Computed values

In experiments on LiYF4 (I41/a), the Poisson's ratio is 0.33 (tetragonal), the C11 is 121 GPa (tetragonal, single crystal, 298 K) and the C13 is 52.6 GPa (single crystal). When YLF (lithium yttrium fluoride) is calculated with vdW-DF-cx, the isotropic Poisson's ratio is 0.356, the elastic constant C11 is 111 GPa and the elastic constant C13 is 59.7 GPa.